DFT results

| Crystal | Symmetry | Functional | Result |
|---|---|---|---|
| Al$_9$Bi$_2$CaSb$_7$Te | No. 160 | r²SCANh | volume of the unit cell (hexagonal axes, Z = 3) 1809 Å³; volume per atom 30.15 Å³ |
| MgZn3SSe3 | P3m1 | DFT (r2SCAN) | volume of the unit cell 182.2 Å³; number of formula units Z 1 |